Sc2Rh5SiB2 (space group P4/mbm)
functional: r2SCAN + spin-orbit coupling
remark: The undoped crystal's own electrons and holes change the coefficient by 10 μV/K or more up to 10²¹ per cm³ at 300 K, up to 10²¹ at 600 K and up to 10²¹ at 900 K, and the second set's often at heavier doping and lower temperature too. Those values, of which some even have their sign reversed, hang on the overlap, and on giving electrons and holes the same relaxation time. r2SCAN can close a real gap. HSE06 gives these bands no gap
n_i(300 K): 5.3e+21 per cm³
n_i(600 K): 5.3e+21 per cm³
n_i(900 K): 5.4e+21 per cm³

KTiPSe5 (space group C2/m)
functional: HSE06 + spin-orbit coupling
n_i(900 K): 2e+16 per cm³

Heusler Ru2NbAl
functional: r2SCAN + spin-orbit coupling
remark: The undoped crystal's own electrons and holes change the coefficient by 10 μV/K or more up to 10²⁰ per cm³ at 300 K, up to 10²⁰ at 600 K and up to 10²⁰ at 900 K, and the second set's often at heavier doping and lower temperature too. Those values hang on the overlap, and on giving electrons and holes the same relaxation time. HSE06 gives these bands a gap of 0.19 eV
n_i(300 K): 8.2e+19 per cm³
n_i(600 K): 1.1e+20 per cm³
n_i(900 K): 1.6e+20 per cm³

Cd3ZnO4 (space group P-43m)
functional: r2SCAN + spin-orbit coupling
remark: The undoped crystal's own electrons and holes change the coefficient by 10 μV/K or more up to 10¹⁹ per cm³ at 300 K, up to 10²⁰ at 600 K and up to 10²⁰ at 900 K, and the second set's often at heavier doping and lower temperature too. Those values, of which some even have their sign reversed, hang on the gap, and on giving electrons and holes the same relaxation time. r2SCAN usually makes a gap too narrow. HSE06 gives these bands a gap of 1.21 eV
n_i(300 K): 2.1e+17 per cm³
n_i(600 K): 3.6e+18 per cm³
n_i(900 K): 1.3e+19 per cm³

BaSnS3 (space group Pnma)
functional: r2SCAN + spin-orbit coupling
remark: The undoped crystal's own electrons and holes change the coefficient by 10 μV/K or more up to 10¹⁸ per cm³ at 900 K, and the second set's often at heavier doping and lower temperature too. Those values hang on the gap, and on giving electrons and holes the same relaxation time. r2SCAN usually makes a gap too narrow
n_i(600 K): 2.6e+15 per cm³
n_i(900 K): 2.1e+17 per cm³

Ba5Sb2OSe (space group P4/mmm)
functional: HSE06 + spin-orbit coupling
n_i(600 K): 2e+15 per cm³
n_i(900 K): 8.6e+16 per cm³

Ag2Ga2GeO6 (space group C2/m)
functional: r2SCAN + spin-orbit coupling
n_i(900 K): 1.7e+16 per cm³

scheelite-type silver pertechnetate
functional: r2SCAN + spin-orbit coupling
n_i(900 K): 3.1e+16 per cm³

InSbSe3 (space group Cmc21)
functional: HSE06 + spin-orbit coupling
n_i(300 K): 7.8e+13 per cm³
n_i(600 K): 8.2e+16 per cm³
n_i(900 K): 1.3e+18 per cm³

TaMoN (space group P4/nmm)
functional: r2SCAN + spin-orbit coupling
remark: The undoped crystal's own electrons and holes change the coefficient by 10 μV/K or more up to 10²¹ per cm³ at 300 K, up to 10²¹ at 600 K and up to 10²¹ at 900 K, and the second set's often at heavier doping and lower temperature too. Those values hang on the overlap, and on giving electrons and holes the same relaxation time. r2SCAN can close a real gap. HSE06 gives these bands no gap
n_i(300 K): 5.4e+21 per cm³
n_i(600 K): 5.5e+21 per cm³
n_i(900 K): 5.5e+21 per cm³

LuBi2O4Cl (space group P4/mmm)
functional: r2SCAN + spin-orbit coupling
n_i(900 K): 2.8e+15 per cm³

RuPSe (space group P21/c)
functional: HSE06 + spin-orbit coupling
n_i(600 K): 3.9e+16 per cm³
n_i(900 K): 1.1e+18 per cm³

Rb2LiAlBi2 (space group Ibam)
functional: HSE06 + spin-orbit coupling
n_i(300 K): 7e+13 per cm³
n_i(600 K): 5.5e+16 per cm³
n_i(900 K): 1.1e+18 per cm³

Bi6GeSe10 (space group R-3m)
functional: r2SCAN + spin-orbit coupling
remark: The undoped crystal's own electrons and holes change the coefficient by 10 μV/K or more up to 10¹⁸ per cm³ at 300 K, up to 10¹⁹ at 600 K and up to 10²⁰ at 900 K, and the second set's often at heavier doping and lower temperature too. Those values, of which some even have their sign reversed, hang on the gap, and on giving electrons and holes the same relaxation time. r2SCAN usually makes a gap too narrow. HSE06 gives these bands a gap of 0.18 eV
n_i(300 K): 3.3e+17 per cm³
n_i(600 K): 4.2e+18 per cm³
n_i(900 K): 1.8e+19 per cm³

TiRuSi (space group Pnma)
functional: r2SCAN + spin-orbit coupling
remark: The undoped crystal's own electrons and holes change the coefficient by 10 μV/K or more up to 10²¹ per cm³ at 300 K, up to 10²¹ at 600 K and up to 10²¹ at 900 K, and the second set's often at heavier doping and lower temperature too. Those values, of which some even have their sign reversed, hang on the overlap, and on giving electrons and holes the same relaxation time. HSE06 gives these bands no gap
n_i(300 K): 6.2e+20 per cm³
n_i(600 K): 8.2e+20 per cm³
n_i(900 K): 1.2e+21 per cm³

Ru2SeS3 (space group P21)
functional: HSE06 + spin-orbit coupling
n_i(900 K): 2.1e+16 per cm³